DFT (r2SCAN) run on AlAuGa (P4/nmm) finished: resistivity times mean free path along worst axis = 13.2 ×10⁻¹⁶ Ω m²
r2SCAN+rVV10 run on Br9Cs5Nb2S4 (Immm) finished: field gradient Vzz (Nb) = 11.0 ×10²¹ V/m², field gradient's asymmetry (Nb) = 0.21, quadrupole coupling size (Nb) = 85.1 MHz, highest NQR line (Nb) = 14.1 MHz, field gradient Vzz (S) = 18.4 ×10²¹ V/m², field gradient's asymmetry (S) = 0.21
hybrid DFT (HSE06) run on FeMg5Zr6 (Immm) finished: calculated band gap = 0.0 eV
DFT (r2SCAN) run on Am(BF4)3 (P63/m) finished: energy above hull = 0.0 meV/atom, cohesive energy = 5.27 eV/atom, density = 4.10 g/cm³, formation energy with spin-orbit coupling = -3.309 eV/atom
HSE06 + SOC run on cesium cadmium nitrite (R3), electrons in the conduction band (remark: The electrons are so heavy that they may hop rather than move in bands, which the calculation assumes) finished: Seebeck coefficient at 600 K (doping 1e+18 per cm³) = -884 μV/K, Seebeck coefficient at 600 K (doping 1e+19 per cm³) = -686 μV/K, Seebeck coefficient at 600 K (doping 1e+20 per cm³) = -487 μV/K, Seebeck coefficient at 600 K (doping 1e+21 per cm³) = -287 μV/K
DFT (r2SCAN) run on CoTa3 (Pm-3n) finished: mean Bader basin volume (Ta) = 16.2 Å³, mean Bader basin volume (Co) = 16.0 Å³
DFT (r2SCAN) run on GaVO4 (Cmcm) finished: density = 4.46 g/cm³, energy above competing phases = -15 meV/atom, cohesive energy = 5.48 eV/atom
r2SCAN+rVV10 run on PtTeSe/Mo0.25W0.75S2 van der Waals heterostructure finished: binding energy = 16.11 meV/Å², spacing = 3.388 Å, interface dipole = 0.063 eV